monoclinic SrTlPO4 in P21/m | r2SCAN+rVV10 | valence-band density-of-states effective mass: 15 m0 | 300 K effective density of valence-band states NV: 1.5e+21 per cm³ | energy separation between the two highest valence bands: 0.00 eV
orthorhombic ZnGeO3 in Pmma | DFT-r2SCAN | valence-band density-of-states effective mass: 2.7 m0 | 300 K effective density of valence-band states NV: 1.1e+20 per cm³ | energy separation between the two highest valence bands: 0.07 eV
Tl2AgBr2Cl in Cmc21 | r2SCAN+rVV10 | valence-band density-of-states effective mass: 4.8 m0 | 300 K effective density of valence-band states NV: 2.6e+20 per cm³ | energy separation between the two highest valence bands: 0.00 eV